r2SCAN+U+rVV10 run on CuNiF2 (R-3m) finished: unscreened Drude plasma frequency ħω_p = 3.81 eV, smallest principal Drude plasma energy ħω_p = 0.16 eV, lowest plasmon excitation energy = 3.83 eV, onset of interband transitions = 0.76 eV, above-plasmon transparency window width = 1.74 eV, −Re(ε)/Im(ε) at a wavelength of 633 nm = 0.30
r2SCAN meta-GGA run on monoclinic scandium palladium germanide Sc₂PdGe (P2₁/m) finished: unscreened Drude plasma frequency ħω_p = 1.83 eV, smallest principal Drude plasma energy ħω_p = 0.87 eV, lowest plasmon excitation energy = 13.69 eV, −Re(ε)/Im(ε) at a wavelength of 633 nm = 0.04, solar-weighted absorptance of an optically thick sample = 45 %, luminous transmittance of a 10 nm thick film = 29 %
r2SCAN meta-GGA run on monoclinic lanthanum nickel silicide La₃Ni₇Si₄ (C2/m) finished: unscreened Drude plasma frequency ħω_p = 2.69 eV, smallest principal Drude plasma energy ħω_p = 2.20 eV, lowest plasmon excitation energy = 14.38 eV, −Re(ε)/Im(ε) at a wavelength of 633 nm = 0.20, solar-weighted absorptance of an optically thick sample = 43 %, luminous transmittance of a 10 nm thick film = 28 %
r2SCAN meta-GGA run on La6In5Sb (Immm) finished: unscreened Drude plasma frequency ħω_p = 3.07 eV, smallest principal Drude plasma energy ħω_p = 2.82 eV, lowest plasmon excitation energy = 11.84 eV, −Re(ε)/Im(ε) at a wavelength of 633 nm = 0.22, solar-weighted absorptance of an optically thick sample = 42 %, luminous transmittance of a 10 nm thick film = 25 %
r2SCAN meta-GGA run on tetragonal lanthanum gold zinc germanide La₂Au₃ZnGe₄ (P4̄m2) finished: unscreened Drude plasma frequency ħω_p = 3.94 eV, smallest principal Drude plasma energy ħω_p = 2.96 eV, lowest plasmon excitation energy = 13.07 eV, solar-weighted absorptance of an optically thick sample = 42 %, luminous transmittance of a 10 nm thick film = 20 %, width of the energy range where the principal components of Re ε differ in sign = 0.00 eV
r2SCAN meta-GGA run on orthorhombic thulium nickel germanide TmNiGe₂ (Cmcm) finished: unscreened Drude plasma frequency ħω_p = 4.71 eV, smallest principal Drude plasma energy ħω_p = 3.59 eV, lowest plasmon excitation energy = 17.02 eV, solar-weighted absorptance of an optically thick sample = 44 %, luminous transmittance of a 10 nm thick film = 27 %, width of the energy range where the principal components of Re ε differ in sign = 0.00 eV
r2SCAN meta-GGA run on tetragonal Mn-Ga compound MnGa (I4₁/amd) finished: unscreened Drude plasma frequency ħω_p = 4.95 eV, smallest principal Drude plasma energy ħω_p = 3.37 eV, lowest plasmon excitation energy = 16.46 eV, −Re(ε)/Im(ε) at a wavelength of 633 nm = 0.02, solar-weighted absorptance of an optically thick sample = 42 %, luminous transmittance of a 10 nm thick film = 24 %
r2SCAN meta-GGA run on Pd3SnSb (Cm) finished: unscreened Drude plasma frequency ħω_p = 4.85 eV, smallest principal Drude plasma energy ħω_p = 3.96 eV, lowest plasmon excitation energy = 13.73 eV, −Re(ε)/Im(ε) at a wavelength of 633 nm = 0.31, solar-weighted absorptance of an optically thick sample = 40 %, luminous transmittance of a 10 nm thick film = 29 %